CaRu2Al2B in P4/mmm
functional: r²SCAN
shear modulus: 84.5 GPa
Young's modulus: 208 GPa
Poisson ratio: 0.23
density: 5.26 g/cm³
hydrostatic bulk modulus: 124 GPa
universal anisotropy index: 0.75

InGa2N3 in Cmc2_1, nitrogen on the gallium site
functional: r²SCAN with HSE06 band edges
transition level above valence band (+2/+1): 1.22 eV
transition level below conduction band (+2/+1): 0.94 eV
transition level above valence band (+1/0): 1.95 eV
transition level below conduction band (+1/0): 0.21 eV

Li3Ba2TaN4 in C2/c
functional: GGA-PBEsol
calculated smallest direct gap: 2.602 eV

Fe2Rh5Sn in Pbam
functional: r²SCAN + spin-orbit coupling
magnetic anisotropy constant: 0.48 MJ/m³
magnetic anisotropy energy: 0.17 meV per magnetic atom
magnetic anisotropy field: 1.2 T
magnetic hardness parameter: 0.80
bound on the energy product: 184 kJ/m³
spin magnetisation: 0.96 T

Eu2TlIn3 in P3m1
functional: r²SCAN
volume: 28.6 Å³/atom

Li5NCl2 in R-3m, holes
functional: HSE06 + spin-orbit coupling
Seebeck coefficient at 900 K (doping 1e+18 per cm³): 723 μV/K
Seebeck coefficient at 900 K (doping 1e+19 per cm³): 525 μV/K
Seebeck coefficient at 900 K (doping 1e+20 per cm³): 327 μV/K
Seebeck coefficient at 900 K (doping 1e+21 per cm³): 132 μV/K

Ba7Sr5 in C2/m
functional: r²SCAN
elastic constant (C11): 12.9 GPa
elastic constant (C12): 7.7 GPa
elastic constant (C13): 7.8 GPa
elastic constant (C22): 20.3 GPa
elastic constant (C23): 0.1 GPa
elastic constant (C33): 20.0 GPa

Mo6AlSn in Pm-3
functional: r²SCAN
absorption of a small sphere in water (400 to 700 nm): 9.4 μm²/μm³
absorption of a small sphere in water (700 to 1350 nm): 3.8 μm²/μm³